{"formula": "cesium barium strontium iodide Cs2BaSrI6", "sg": "P21/c", "xc": "an estimate of Ce³⁺'s light (r2SCAN+U ΔSCF and a learned potential's force constants, scaled to measurement)", "predicted energy of the 5d–4f luminescence of Ce³⁺ [eV]": 3.17}
{"formula": "Mo6RuGa intermetallic", "sg": "Pm-3", "xc": "r²SCAN", "ε″ (interband, 0.5 eV)": 112, "ε″ (interband, 0.75 eV)": 59, "ε″ (interband, 1 eV)": 71, "ε″ (interband, 1.25 eV)": 52, "ε″ (interband, 1.5 eV)": 46, "ε″ (interband, 2 eV)": 45}